DFT results

hexagonal Al1 C2 Mo2 Ti1 (space group P63/mmc) by vdW-DF3-opt1 -> unit cell volume 144.3 Å³, number of atoms in the cell 12
RbBaBO3 (space group C2/m) by r2SCAN -> unit cell volume 396.5 Å³, number of formula units Z 4
fluorite-type SrCl2 (space group Fm-3m) by PBE -> unit cell volume (12 atoms) 353.4 Å³
tetragonal Ga5 Pd1 Zr1 (space group P4/mmm) by r2SCAN -> unit cell volume 121.0 Å³, number of formula units Z 1, volume per atom 17.28 Å³
rhombohedral Cr1 Fe1 O3 (space group R-3) by MACE-MPA-0 (machine-learned potential) -> unit cell volume (hexagonal axes, Z = 6) 317.4 Å³
monoclinic Ge1 Mg2 O8 Sn2 (space group C2) by PBEsol -> unit cell volume (Z = 2) 307.0 Å³
NaBS2 (space group R-3c) by r2SCAN+rVV10 -> unit cell volume (hexagonal axes, 72 atoms) 1431 Å³, volume per atom 19.88 Å³
CuBe8Sn4Si3P16 (space group I-4) by r2SCAN -> unit cell volume (Z = 2) 1163 Å³
Pd4Ag3 (space group C2/m) by r2SCAN -> unit cell volume 222.6 Å³, number of atoms in the cell 14
tetragonal La2 Sn1 Te3 (space group P-4m2) by PBEsol -> unit cell volume 182.6 Å³, number of atoms in the cell 6
triclinic Co1 La1 Mg1 (space group P-1) by r2SCAN -> unit cell volume 137.6 Å³, number of formula units Z 2
Mg3Be2O2N2 (space group R-3m) by HSE06 -> unit cell volume (hexagonal axes) 223.8 Å³, number of atoms in the cell 27
monoclinic Ge1 Sr2 Zn1 (space group P21/m) by r2SCAN -> unit cell volume (Z = 2) 238.6 Å³
Sc4BiS2 (space group P63/mmc) by r2SCAN+rVV10 -> unit cell volume 295.4 Å³, number of atoms in the cell 14
Fe2Pd4As (space group P-4m2) by r2SCAN -> unit cell volume 106.5 Å³, number of atoms in the cell 7, volume per atom 15.22 Å³
RbAlTiO4 (space group Pna21) by r2SCAN -> unit cell volume 476.8 Å³, number of atoms in the cell 28